Calculated properties

r²SCAN, harmonic gives Hf$_{2}$CoCuSn$_{2}$ (I$\bar{4}$2d, No. 122) (element: Sn) a ratio of the lowest phonon gap's upper edge to its lower (1 if there is no gap) by r2SCAN of 1.06, a zero-point energy by r2SCAN of 29.8 meV per atom, a vibrational entropy at 298 K by r2SCAN of 202.8 J/(mol K), a mean frequency of Sn's vibrations by r2SCAN of 151 cm⁻¹, a mean force constant of Sn by r2SCAN of 174 N/m and a root-mean-square displacement of Sn along one axis at 0 K by r2SCAN of 0.0325 Å.

r²SCAN, harmonic gives Li$_{5}$Ga$_{2}$ (R$\bar{3}$m, No. 166) a ratio of the lowest phonon gap's upper edge to its lower (1 if there is no gap) by r2SCAN of 1.36, a zero-point energy by r2SCAN of 45.3 meV per atom and a vibrational entropy at 298 K by r2SCAN of 184.8 J/(mol K).

r²SCAN+rVV10, harmonic gives CsBaBi (P4/nmm, No. 129) (element: Cs) a ratio of the lowest phonon gap's upper edge to its lower (1 if there is no gap) by r2SCAN of 1, a zero-point energy by r2SCAN of 10.5 meV per atom, a vibrational entropy at 298 K by r2SCAN of 183.3 J/(mol K), a harmonic heat capacity at 298 K by r2SCAN of 74.4 J/(mol K), a mean frequency of Cs's vibrations by r2SCAN of 38 cm⁻¹ and a root-mean-square displacement of Cs along one axis at 298 K by r2SCAN with dispersion forces of 0.260 Å.

r²SCAN+rVV10, harmonic gives lead(II) oxide (PbO) (Pmn2$_{1}$, No. 31) a ratio of the lowest phonon gap's upper edge to its lower (1 if there is no gap) by r2SCAN of 1, a zero-point energy by r2SCAN of 38.0 meV per atom and a vibrational entropy at 298 K by r2SCAN of 69.6 J/(mol K). As measured, PbO (litharge (red), P4/nmm) has a standard entropy of 66.5 J/(mol K) (298.15 K).

r²SCAN+rVV10, harmonic gives magnesium hydroxychloride (Mg(OH)Cl) (P6$_{3}$mc, No. 186) a ratio of the lowest phonon gap's upper edge to its lower (1 if there is no gap) by r2SCAN of 1.11, a zero-point energy by r2SCAN of 118.6 meV per atom, a vibrational entropy at 298 K by r2SCAN of 71.6 J/(mol K) and a harmonic heat capacity at 298 K by r2SCAN of 70.0 J/(mol K). Experimentally, Mg(OH)Cl (phase not stated) has a heat capacity of 74.1 J/(mol K) (298 K). Experimentally, Mg(OH)Cl (phase not stated) has a standard entropy of 19.8 cal/(mol K) (298 K).

r²SCAN+rVV10, harmonic gives NaAuTe (Pnma, No. 62) (element: Na) a ratio of the lowest phonon gap's upper edge to its lower (1 if there is no gap) by r2SCAN of 1.08, a zero-point energy by r2SCAN of 17.7 meV per atom, a vibrational entropy at 298 K by r2SCAN of 150.9 J/(mol K), a mean frequency of Na's vibrations by r2SCAN of 119 cm⁻¹, a mean force constant of Na by r2SCAN of 21 N/m and a root-mean-square displacement of Na along one axis at 0 K by r2SCAN of 0.0841 Å.

r²SCAN+rVV10, harmonic predicts that LiBaSb (P6$_{3}$/mmc, No. 194) (element: Ba) has a ratio of the lowest phonon gap's upper edge to its lower (1 if there is no gap) by r2SCAN of 1.7, a zero-point energy by r2SCAN of 28.4 meV per atom, a vibrational entropy at 298 K by r2SCAN of 118.2 J/(mol K), a mean frequency of Ba's vibrations by r2SCAN of 76 cm⁻¹, a mean force constant of Ba by r2SCAN of 54 N/m and a root-mean-square displacement of Ba along one axis at 0 K by r2SCAN of 0.0423 Å.

r²SCAN, harmonic predicts that calcium nickel nitride (CaNiN) (P4/mmm, No. 123) (at: M) has a ratio of the lowest phonon gap's upper edge to its lower (1 if there is no gap) by r2SCAN of 1.89, a zero-point energy by r2SCAN of 59.0 meV per atom, a vibrational entropy at 298 K by r2SCAN of 67.8 J/(mol K) and a lowest phonon at M (negative if imaginary) by r2SCAN of 113 cm⁻¹.

r²SCAN+rVV10, harmonic predicts that Re$_{3}$SnAs$_{6}$ (R$\bar{3}$m, No. 166) (element: Sn) has a ratio of the lowest phonon gap's upper edge to its lower (1 if there is no gap) by r2SCAN of 1, a zero-point energy by r2SCAN of 35.1 meV per atom, a vibrational entropy at 298 K by r2SCAN of 296 J/(mol K), a mean frequency of Sn's vibrations by r2SCAN of 170 cm⁻¹, a mean force constant of Sn by r2SCAN of 231 N/m and a root-mean-square displacement of Sn along one axis at 0 K by r2SCAN of 0.0317 Å.

r²SCAN+rVV10, harmonic gives Fr$_{2}$TeI$_{4}$Br$_{2}$ (I4/mmm, No. 139) a ratio of the lowest phonon gap's upper edge to its lower (1 if there is no gap) by r2SCAN of 1.38, a zero-point energy by r2SCAN of 13.0 meV per atom and a vibrational entropy at 298 K by r2SCAN of 513.9 J/(mol K).

r²SCAN, harmonic gives KAgS (P-6m2) (element: K) a ratio of the lowest phonon gap's upper edge to its lower (1 if there is no gap) by r2SCAN of 1.07, a zero-point energy by r2SCAN of 24.4 meV per atom, a vibrational entropy at 298 K by r2SCAN of 122.7 J/(mol K), a mean frequency of K's vibrations by r2SCAN of 112 cm⁻¹, a mean force constant of K by r2SCAN of 30 N/m and a root-mean-square displacement of K along one axis at 0 K by r2SCAN of 0.0645 Å.

r²SCAN, harmonic gives strontium bromide (SrBr2) (C2/m, No. 12) a ratio of the lowest phonon gap's upper edge to its lower (1 if there is no gap) by r2SCAN of 1, a zero-point energy by r2SCAN of 17.8 meV per atom and a vibrational entropy at 298 K by r2SCAN of 141.6 J/(mol K). Experimentally, SrBr2 (P4/n) has a standard entropy of 135.1 J/(mol K) (298 K).

r²SCAN, harmonic gives cotunnite-type calcium fluoride (CaF2) a ratio of the lowest phonon gap's upper edge to its lower (1 if there is no gap) by r2SCAN of 1, a zero-point energy by r2SCAN of 47.6 meV per atom and a vibrational entropy at 298 K by r2SCAN of 70.8 J/(mol K). In experiments on CaF2 (fluorite, Fm-3m), the standard entropy is 16.39 cal/(mol K) (298 K).

r²SCAN, harmonic gives CoNiBe$_{3}$ (I4mm, No. 107) (element: Ni) a ratio of the lowest phonon gap's upper edge to its lower (1 if there is no gap) by r2SCAN of 1.31, a zero-point energy by r2SCAN of 72.8 meV per atom, a vibrational entropy at 298 K by r2SCAN of 78.0 J/(mol K), a mean frequency of Ni's vibrations by r2SCAN of 220 cm⁻¹, a mean force constant of Ni by r2SCAN of 187 N/m and a root-mean-square displacement of Ni along one axis at 0 K by r2SCAN of 0.038 Å.

r²SCAN+rVV10, harmonic predicts that RuRhSb$_{2}$ (Pmn2$_{1}$, No. 31) (element: Sb) has a ratio of the lowest phonon gap's upper edge to its lower (1 if there is no gap) by r2SCAN of 1, a zero-point energy by r2SCAN of 29.7 meV per atom, a vibrational entropy at 298 K by r2SCAN of 134.4 J/(mol K), a mean frequency of Sb's vibrations by r2SCAN of 157 cm⁻¹, a mean force constant of Sb by r2SCAN of 194 N/m and a root-mean-square displacement of Sb along one axis at 0 K by r2SCAN of 0.0319 Å.

r²SCAN+rVV10, harmonic predicts that Nb2O5 (C2/m) has a ratio of the lowest phonon gap's upper edge to its lower (1 if there is no gap) by r2SCAN of 1, a zero-point energy by r2SCAN of 71.8 meV per atom and a vibrational entropy at 298 K by r2SCAN of 130.2 J/(mol K). In the lab, Nb2O5 (high-temperature form, P2/m) shows a standard entropy of 137.2 J/(mol K).

r²SCAN, harmonic predicts that Ba$_{2}$SrI$_{6}$ (P$\bar{3}$, No. 147) has a ratio of the lowest phonon gap's upper edge to its lower (1 if there is no gap) by r2SCAN of 1, a zero-point energy by r2SCAN of 12.9 meV per atom, a vibrational entropy at 298 K by r2SCAN of 487.8 J/(mol K) and a harmonic heat capacity at 298 K by r2SCAN of 222.3 J/(mol K).

r²SCAN, harmonic gives lanthanum yttrium oxide (LaYO3) (R3c, No. 161) a ratio of the lowest phonon gap's upper edge to its lower (1 if there is no gap) by r2SCAN of 1.05, a zero-point energy by r2SCAN of 52.0 meV per atom and a vibrational entropy at 298 K by r2SCAN of 118.5 J/(mol K).

r²SCAN, harmonic predicts that BaPd$_{2}$Si (Pmmn, No. 59) has a ratio of the lowest phonon gap's upper edge to its lower (1 if there is no gap) by r2SCAN of 1.23, a zero-point energy by r2SCAN of 26.9 meV per atom and a vibrational entropy at 298 K by r2SCAN of 155.6 J/(mol K).

r²SCAN+rVV10, harmonic gives Bi$_{2}$Th$_{3}$O$_{7}$Se$_{2}$ (P$\bar{3}$m1, No. 164) a ratio of the lowest phonon gap's upper edge to its lower (1 if there is no gap) by r2SCAN of 1, a zero-point energy by r2SCAN of 45.5 meV per atom and a vibrational entropy at 298 K by r2SCAN of 398 J/(mol K).

r²SCAN+rVV10, harmonic predicts that palladium(II) bromide (PdBr2) (C2/m, No. 12) has a ratio of the lowest phonon gap's upper edge to its lower (1 if there is no gap) by r2SCAN of 1.19, a zero-point energy by r2SCAN of 24.8 meV per atom and a vibrational entropy at 298 K by r2SCAN of 125.4 J/(mol K). In experiments on PdBr2 (P21/c), the standard entropy is 125 J/(mol K) (298 K, transpiration).

r²SCAN, harmonic predicts that Ca$_{2}$ZnGe (P2$_{1}$/m, No. 11) has a ratio of the lowest phonon gap's upper edge to its lower (1 if there is no gap) by r2SCAN of 1, a zero-point energy by r2SCAN of 26.2 meV per atom and a vibrational entropy at 298 K by r2SCAN of 146.4 J/(mol K).

r²SCAN, harmonic predicts that Cu$_{2}$CdGeO$_{4}$ (C222, No. 21) (element: Cu) (remark: relaxed again to a b axis 10% shorter than its try's) has a ratio of the lowest phonon gap's upper edge to its lower (1 if there is no gap) by r2SCAN of 1.37, a zero-point energy by r2SCAN of 60.2 meV per atom, a vibrational entropy at 298 K by r2SCAN of 214.4 J/(mol K), a mean frequency of Cu's vibrations by r2SCAN of 161 cm⁻¹ and a mean force constant of Cu by r2SCAN of 176 N/m.

r²SCAN, harmonic gives KBeH$_{3}$ (R3m, No. 160) a ratio of the lowest phonon gap's upper edge to its lower (1 if there is no gap) by r2SCAN of 1.24, a zero-point energy by r2SCAN of 127.6 meV per atom, a vibrational entropy at 298 K by r2SCAN of 87.0 J/(mol K) and a harmonic heat capacity at 298 K by r2SCAN of 72.0 J/(mol K).

r²SCAN+rVV10, harmonic predicts that Rb$_{2}$Ba$_{2}$PI$_{3}$ (R$\bar{3}$m, No. 166) (element: Ba) has a ratio of the lowest phonon gap's upper edge to its lower (1 if there is no gap) by r2SCAN of 1.25, a zero-point energy by r2SCAN of 15.6 meV per atom, a vibrational entropy at 298 K by r2SCAN of 409.6 J/(mol K), a harmonic heat capacity at 298 K by r2SCAN of 196.0 J/(mol K), a mean frequency of Ba's vibrations by r2SCAN of 81 cm⁻¹ and a root-mean-square displacement of Ba along one axis at 298 K by r2SCAN with dispersion forces of 0.117 Å.

r²SCAN, harmonic gives CoNiBeSi (F$\bar{4}$3m, No. 216) a ratio of the lowest phonon gap's upper edge to its lower (1 if there is no gap) by r2SCAN of 1.33, a zero-point energy by r2SCAN of 56.9 meV per atom and a vibrational entropy at 298 K by r2SCAN of 78.0 J/(mol K).

r²SCAN, harmonic predicts that Na$_{2}$TaSbO$_{6}$ (P2$_{1}$/c, No. 14) (element: Sb) has a ratio of the lowest phonon gap's upper edge to its lower (1 if there is no gap) by r2SCAN of 1.19, a zero-point energy by r2SCAN of 64.5 meV per atom, a vibrational entropy at 298 K by r2SCAN of 200 J/(mol K), a mean frequency of Sb's vibrations by r2SCAN of 255 cm⁻¹, a mean force constant of Sb by r2SCAN of 594 N/m and a root-mean-square displacement of Sb along one axis at 0 K by r2SCAN of 0.0269 Å.

r²SCAN, harmonic gives Cu$_{4}$TiTe$_{4}$ (P$\bar{4}$3m, No. 215) a ratio of the lowest phonon gap's upper edge to its lower (1 if there is no gap) by r2SCAN of 1.16, a zero-point energy by r2SCAN of 25.4 meV per atom and a vibrational entropy at 298 K by r2SCAN of 352.8 J/(mol K).

r²SCAN, harmonic gives ordered Zr$_{0.5}$Ti$_{0.5}$B$_{2}$ (P6/mmm, No. 191) a ratio of the lowest phonon gap's upper edge to its lower (1 if there is no gap) by r2SCAN of 1.26, a zero-point energy by r2SCAN of 96.4 meV per atom and a vibrational entropy at 298 K by r2SCAN of 31.8 J/(mol K).

r²SCAN+rVV10, harmonic gives anti-K2NiF4-type Ca$_{4}$Sb$_{2}$O a ratio of the lowest phonon gap's upper edge to its lower (1 if there is no gap) by r2SCAN of 1.04, a zero-point energy by r2SCAN of 32.5 meV per atom and a vibrational entropy at 298 K by r2SCAN of 234.5 J/(mol K).

r²SCAN+rVV10, harmonic predicts that ThN$_{2}$H$_{2}$ (P2$_{1}$/m, No. 11) has a ratio of the lowest phonon gap's upper edge to its lower (1 if there is no gap) by r2SCAN of 1.12, a zero-point energy by r2SCAN of 146.8 meV per atom and a vibrational entropy at 298 K by r2SCAN of 82.0 J/(mol K).

r²SCAN, harmonic predicts that Li$_{7}$AlTa$_{2}$O$_{10}$ (P$\bar{1}$, No. 2) has a ratio of the lowest phonon gap's upper edge to its lower (1 if there is no gap) by r2SCAN of 1, a zero-point energy by r2SCAN of 74.1 meV per atom and a vibrational entropy at 298 K by r2SCAN of 310 J/(mol K).